Task: estimate the r2SCAN+SOC result for conduction electrons in AgCuZnSiTe4 [I-4] (remark: The undoped crystal's own electrons and holes change the coefficient by 10 μV/K or more up to 10¹⁸ per cm³ at 600 K and up to 10¹⁹ at 900 K, and the second set's often at heavier doping and lower temperature too. Those values hang on the gap, and on giving electrons and holes the same relaxation time. r2SCAN usually makes a gap too narrow. HSE06 gives these bands a gap of 0.79 eV).
Answer: Seebeck coefficient at 900 K (doping 1e+18 per cm³) -138 μV/K, Seebeck coefficient at 900 K (doping 1e+19 per cm³) -253 μV/K, Seebeck coefficient at 900 K (doping 1e+20 per cm³) -174 μV/K and Seebeck coefficient at 900 K (doping 1e+21 per cm³) -78 μV/K

Task: estimate the HSE06+SOC result for conduction electrons in Na3VO3S [R3c] (remark: The electrons are so heavy that they may hop rather than move in bands, which the calculation assumes).
Answer: Seebeck coefficient at 900 K (doping 1e+18 per cm³) -859 μV/K, Seebeck coefficient at 900 K (doping 1e+19 per cm³) -661 μV/K, Seebeck coefficient at 900 K (doping 1e+20 per cm³) -462 μV/K and Seebeck coefficient at 900 K (doping 1e+21 per cm³) -262 μV/K

Task: estimate the HSE06+SOC result for hole carriers in α-dimagnesium tricarbide.
Answer: Seebeck coefficient at 900 K (doping 1e+18 per cm³) 747 μV/K, Seebeck coefficient at 900 K (doping 1e+19 per cm³) 549 μV/K, Seebeck coefficient at 900 K (doping 1e+20 per cm³) 353 μV/K and Seebeck coefficient at 900 K (doping 1e+21 per cm³) 173 μV/K

Q: What does HSE06+SOC give for hole carriers in SrCaAs2O7 [P-1] (remark: The holes are so heavy that they may hop rather than move in bands, which the calculation assumes)?
A: The Seebeck coefficient at 900 K (doping 1e+18 per cm³) is 856 μV/K, the Seebeck coefficient at 900 K (doping 1e+19 per cm³) is 657 μV/K, the Seebeck coefficient at 900 K (doping 1e+20 per cm³) is 459 μV/K and the Seebeck coefficient at 900 K (doping 1e+21 per cm³) is 262 μV/K.

Task: estimate the r2SCAN+SOC result for conduction electrons in WSiO5 [C2/c].
Answer: Seebeck coefficient at 900 K (doping 1e+18 per cm³) -775 μV/K, Seebeck coefficient at 900 K (doping 1e+19 per cm³) -577 μV/K, Seebeck coefficient at 900 K (doping 1e+20 per cm³) -379 μV/K and Seebeck coefficient at 900 K (doping 1e+21 per cm³) -187 μV/K

Q: What does hybrid DFT (HSE06) give for hole carriers in A-type praseodymium sesquioxide?
A: The Seebeck coefficient at 900 K (doping 1e+18 per cm³) is 897 μV/K, the Seebeck coefficient at 900 K (doping 1e+19 per cm³) is 698 μV/K, the Seebeck coefficient at 900 K (doping 1e+20 per cm³) is 500 μV/K and the Seebeck coefficient at 900 K (doping 1e+21 per cm³) is 306 μV/K.

Task: estimate the r2SCAN+SOC result for conduction electrons in CdBe4Te5 [I-4m2].
Answer: Seebeck coefficient at 900 K (doping 1e+18 per cm³) -678 μV/K, Seebeck coefficient at 900 K (doping 1e+19 per cm³) -480 μV/K, Seebeck coefficient at 900 K (doping 1e+20 per cm³) -289 μV/K and Seebeck coefficient at 900 K (doping 1e+21 per cm³) -120 μV/K

Q: What does HSE06+SOC give for conduction electrons in YScN2 [R-3m]?
A: The Seebeck coefficient at 900 K (doping 1e+18 per cm³) is -557 μV/K, the Seebeck coefficient at 900 K (doping 1e+19 per cm³) is -394 μV/K, the Seebeck coefficient at 900 K (doping 1e+20 per cm³) is -205 μV/K and the Seebeck coefficient at 900 K (doping 1e+21 per cm³) is -67 μV/K.